Simulation summary

[r2SCAN meta-GGA] PrNiGe (space group Pnma): reflectance (450 nm) = 44 %, reflectance (550 nm) = 42 %, reflectance (633 nm) = 45 %, reflectance (650 nm) = 45 %
[r2SCAN meta-GGA] Y₄RuZn₃ (space group P4/mmm): plasma frequency = 3.99 eV, rms Fermi velocity = 4.31 ×10⁵ m/s, resistivity times mean free path = 14.0 ×10⁻¹⁶ Ω m², lowest plasma frequency = 3.54 eV, highest plasma frequency = 4.20 eV, resistivity times mean free path along best axis = 12.8 ×10⁻¹⁶ Ω m²
[r2SCAN meta-GGA] Nd₂SnS₅ (space group Pbam) (remark: 4f levels left out): energy above hull = 0.0 meV/atom, density = 5.32 g/cm³, formation energy with spin-orbit coupling = -1.686 eV/atom; vs lab value: density 5.504 g/cm³ (orthorhombic, from X-ray cell)
[DFT (PBEsol)] MnPtNi2 (space group P4/mmm), neutral O interstitial, 32-atom cell (remark: doubtful: two programs disagree under PBEsol): net spin moment of the cell = 37.14 μB, largest spin moment on one atom = 3.272 μB
[r2SCAN meta-GGA] EuAl₂Si₂ (space group P3̄m1): states at the Fermi level = 0.33 per eV per atom
[r2SCAN meta-GGA] ZrTiNb (space group Pm): energy above hull = 118 meV/atom, cohesive energy = 5.48 eV/atom, density = 6.59 g/cm³
[r²SCAN+rVV10] amorphous Sn53In47 oxide (remark: a learned potential made the glass): mean Born charge (In) = 3.35 e, mean Born charge (O) = -2.11 e, mean Born charge (Sn) = 4.05 e
[r2SCAN meta-GGA] LaAgAl (space group C2/m): field gradient Vzz (La) = 5.85 ×10²¹ V/m², field gradient's asymmetry (La) = 0.17, quadrupole coupling size (La) = 29.1 MHz, highest NQR line (La) = 6.22 MHz, field gradient Vzz (Ag) = 7.62 ×10²¹ V/m², field gradient's asymmetry (Ag) = 0.52
[r2SCAN meta-GGA] AlF3 (space group P4/nmm): electron Frohlich coupling = 3.29, electron polaron binding = 269 meV, electron polaron mass = 1.2 m_e, hole Frohlich coupling = 9.19, mean longitudinal polar phonon = 78 meV
[GW (G0W0 from r²SCAN)] ferroelectric LiNbO3 (space group R3c): theoretical least direct gap = 5.44 eV, quasiparticle weight at valence top = 0.75, quasiparticle weight at conduction bottom = 0.79, theoretical band gap with spin-orbit coupling = 5.33 eV, theoretical least direct gap with spin-orbit coupling = 5.41 eV; vs lab value: smallest direct gap 3.9 eV (single crystal, 298 K, direct transition), band gap 4.0 eV (approximate value)
[r2SCAN meta-GGA] Ti₆Fe₇Al₁₆ (space group Fm3̄m): elastic constant (C11) = 192 GPa, elastic constant (C12) = 87.0 GPa, elastic constant (C44) = 115 GPa
[r2SCAN meta-GGA] In2TeO6 (space group P42/mnm): energy above hull = 24 meV/atom, cohesive energy = 4.24 eV/atom, density = 6.77 g/cm³, formation energy with spin-orbit coupling = -1.548 eV/atom